Calculated properties

Q: What does r²SCAN give for Nb2TaScC4 (P2/m)?
A: The absorption cross section per unit volume of a small sphere in water from 400 to 700 nm is 13 μm²/μm³ and the absorption cross section per unit volume of a small sphere in water from 700 to 1350 nm is 11 μm²/μm³.

Task: estimate the r²SCAN result for full-Heusler AlHfRh2.
Answer: absorption cross section per unit volume of a small sphere in water from 400 to 700 nm 13 μm²/μm³ and absorption cross section per unit volume of a small sphere in water from 700 to 1350 nm 6.5 μm²/μm³

Q: What does r²SCAN give for Sn2Ag2Sc2La (R-3m)?
A: The absorption cross section per unit volume of a small sphere in water from 400 to 700 nm is 13 μm²/μm³ and the absorption cross section per unit volume of a small sphere in water from 700 to 1350 nm is 4.2 μm²/μm³.

Q: What does r²SCAN give for Cu2PtSc5 (I4/mcm)?
A: The absorption cross section per unit volume of a small sphere in water from 400 to 700 nm is 23 μm²/μm³ and the absorption cross section per unit volume of a small sphere in water from 700 to 1350 nm is 5.9 μm²/μm³.

Q: What does r²SCAN give for Ti3NiGa2 (P4/mmm)?
A: The absorption cross section per unit volume of a small sphere in water from 400 to 700 nm is 13 μm²/μm³ and the absorption cross section per unit volume of a small sphere in water from 700 to 1350 nm is 5.7 μm²/μm³.

Task: estimate the r²SCAN result for BaIn4Sn3 (P4/mmm).
Answer: absorption cross section per unit volume of a small sphere in water from 400 to 700 nm 11 μm²/μm³ and absorption cross section per unit volume of a small sphere in water from 700 to 1350 nm 3.3 μm²/μm³

Q: What does r²SCAN give for ZnPtCaSr (Amm2)?
A: The absorption cross section per unit volume of a small sphere in water from 400 to 700 nm is 28 μm²/μm³ and the absorption cross section per unit volume of a small sphere in water from 700 to 1350 nm is 8.7 μm²/μm³.

Task: estimate the r²SCAN result for Al3ZnSc4 (R-3m).
Answer: absorption cross section per unit volume of a small sphere in water from 400 to 700 nm 15 μm²/μm³ and absorption cross section per unit volume of a small sphere in water from 700 to 1350 nm 2.8 μm²/μm³

Task: estimate the r²SCAN result for Ga2Cu2ZrHf (P-6m2).
Answer: absorption cross section per unit volume of a small sphere in water from 400 to 700 nm 15 μm²/μm³ and absorption cross section per unit volume of a small sphere in water from 700 to 1350 nm 4.5 μm²/μm³

Q: What does r²SCAN give for AlZn3Hf4 (Pmm2)?
A: The absorption cross section per unit volume of a small sphere in water from 400 to 700 nm is 20 μm²/μm³ and the absorption cross section per unit volume of a small sphere in water from 700 to 1350 nm is 7.2 μm²/μm³.

Task: estimate the r²SCAN result for Ag2Sr3O5 (Immm).
Answer: absorption cross section per unit volume of a small sphere in water from 400 to 700 nm 10 μm²/μm³ and absorption cross section per unit volume of a small sphere in water from 700 to 1350 nm 18 μm²/μm³

Q: What does r²SCAN give for Zn2Pd3Sc4 (C2/m)?
A: The absorption cross section per unit volume of a small sphere in water from 400 to 700 nm is 19 μm²/μm³ and the absorption cross section per unit volume of a small sphere in water from 700 to 1350 nm is 7.7 μm²/μm³.

Task: estimate the r²SCAN result for Ga3CuCa2 (Cm).
Answer: absorption cross section per unit volume of a small sphere in water from 400 to 700 nm 15 μm²/μm³ and absorption cross section per unit volume of a small sphere in water from 700 to 1350 nm 5.4 μm²/μm³

Q: What does r²SCAN give for RhNi2Ta2 (P4/mbm)?
A: The absorption cross section per unit volume of a small sphere in water from 400 to 700 nm is 8.5 μm²/μm³ and the absorption cross section per unit volume of a small sphere in water from 700 to 1350 nm is 4.1 μm²/μm³.

Q: What does r²SCAN give for Al2PdY6 (P42/mnm)?
A: The absorption cross section per unit volume of a small sphere in water from 400 to 700 nm is 23 μm²/μm³ and the absorption cross section per unit volume of a small sphere in water from 700 to 1350 nm is 5.8 μm²/μm³.

Q: What does r²SCAN give for Zn4Y2CaSi4 (Immm)?
A: The absorption cross section per unit volume of a small sphere in water from 400 to 700 nm is 12 μm²/μm³ and the absorption cross section per unit volume of a small sphere in water from 700 to 1350 nm is 5.0 μm²/μm³.